SrC₃Br in P3̄m1 was studied in DFT-r2SCAN, where its bulk modulus equals 49 GPa.
Within an index that was given by hand, ScRu₂Al in Fm3̄m (gap: HSE06) (remark: with an index that was given by hand) is found to have a mask's best-focus shift between two pitches of 5.7 nm, a film thickness required to reach an optical density of 3 at 193 nm of 44 nm, a contrast for dense lines and spaces on the mask of 95.3 %, a film refractive index at 193 nm of 2.20 and an extinction coefficient κ of the film at a wavelength of 193 nm of 2.39.
ScCoIr₂B₂ in Cccm was studied in DFT-HSE06, where its bulk modulus equals 266 GPa.
a BaZrO₃ (100)/BaHfN₂ (001) junction was studied in r2SCAN+rVV10, where its work of separation W_sep equals 2.89 J/m^2, its shortest film–substrate distance equals 2.22 Å and its interface dipole equals 2.28 eV.
Within DFT-r2SCAN, Y₄PS₂ in C2/m is found to have a bulk modulus of 76 GPa.
Within DFT-r2SCAN, Y₂PdSe in Cmcm is found to have an absorption cross section per unit volume of a small sphere in water from 400 to 700 nm of 24 μm²/μm³ and an absorption cross section per unit volume of a small sphere in water from 700 to 1350 nm of 11 μm²/μm³.
AuInSe₂(105) surface in I4̄2m (Se termination above Au and In) was studied in r2SCAN+rVV10, where its occupied surface-state energy relative to the VBM equals 0.26 eV and its directionally averaged tensile surface stress equals 0.1 N/m.
Within r2SCAN+U, Li₂CoCl₄ in P2/m is found to have an elastic constant C46 of -2.9 GPa.
AgZnGaS₃ in Cm was studied in AMSET without the carriers' screening of phonons (r2SCAN's bands fitted to HSE06's, with spin-orbit coupling), where its hole mobility at 600 K (AMSET) equals 7 cm2/V·s, its maximum p-type power factor at 600 K from AMSET equals 7.0 μW/(cm K²), its p-type Seebeck coefficient S (10¹⁹ cm⁻³, 600 K, AMSET) equals 465 μV/K, its figure of merit zT at 600 K and optimal hole doping, using an assumed value of κl equals 0.35, its hole drift mobility along the second-best axis at T = 600 K from AMSET equals 2 cm2/V·s and its 1/τ_POP (holes, pure crystal, 600 K) equals 232.7 per ps.
Within r2SCAN with HSE06 band edges, Si vacancy in CaTiSiO5 in C2/c (remark: further charges may be stable) is found to have a zero-phonon transition energy for hole capture by the q = -3 defect of 2.36 eV and a ΔEb (classical, nonradiative hole capture, q = -3) of 0.02 eV.
Within DFT-r2SCAN, SrPdSn4 in Cmcm is found to have a principal EFG component Vzz at the Sr site of -1.51 ×10²¹ V/m², an asymmetry parameter of the electric field gradient at Sr of 0.42, a Sr quadrupolar coupling constant CQ (absolute value) of 11.1 MHz, a highest Sr NQR frequency of 1.82 MHz, a principal EFG component Vzz at the Pd site of 1.42 ×10²¹ V/m² and an asymmetry parameter of the electric field gradient at Pd of 0.08.
Within G0W0+BSE, a sheet of Mo2S2SeTe is found to have a binding energy of the first direct exciton of 0.479 eV and a photon energy of the first optically allowed exciton resonance of 1.665 eV.